At the r2SCAN+rVV10 level, BaMgSiH [P4/nmm] shows a unit cell volume (8 atoms) of 185.3 Å³. At the r2SCAN+rVV10 level, LaYTe6 [No. 38] shows a unit cell volume of 498.6 Å³, a number of formula units Z of 2 and a volume per atom of 31.16 Å³. According to PBE+U, Ag2SnV3O8 [Cc] has a unit cell volume (Z = 4) of 693.8 Å³ and a volume per atom of 12.39 Å³. At the r2SCAN+rVV10 level, CuIn3As2Se2 [No. 35] shows a unit cell volume (16 atoms) of 420.5 Å³ and a volume per atom of 26.28 Å³.